Simulation summary

Ba2LaAlTe5 (space group Cmc21), (010) surface, ending in Te over Te, from the bulk band edges by hybrid DFT (HSE06) -> surface ionisation energy 6.06 eV
orthorhombic SrHfO3 (strontium hafnate) (space group Pnma, no. 62), (010) facet, O-terminated, with Hf beneath, from the bulk band edges by DFT (r2SCAN) -> surface ionisation energy 6.07 eV
antiperovskite Ca3BiN(100) surface, terminated by half a layer of Ca2N, with CaBi beneath, from the bulk band edges by hybrid DFT (HSE06) -> surface ionisation energy 2.35 eV
tetragonal Be4 Mg1 Se5(120) surface (space group I-4, no. 82) by DFT (r2SCAN) -> surface ionisation energy 6.26 eV
double perovskite Ba2CaIrO6(100) surface, O-terminated, with 2 Ba beneath, from the bulk band edges by hybrid DFT (HSE06) -> surface ionisation energy 4.89 eV
orthorhombic SrAl4O7 (strontium dialuminate) (space group Pmn21, no. 31), (210) facet, O-terminated, with Al beneath, from the bulk band edges by hybrid DFT (HSE06) -> surface ionisation energy 9.93 eV
orthorhombic Al2 Cs2 O10 Si3(010) surface (space group Fdd2, no. 43), AlO-terminated, with O beneath, from the bulk band edges by DFT (r2SCAN) -> surface ionisation energy 7.20 eV
monoclinic S4 Sn1 Ti1(001) surface (space group P21/c, no. 14), film thickness 12.2 Å by r2SCAN+SOC -> surface ionisation energy 5.60 eV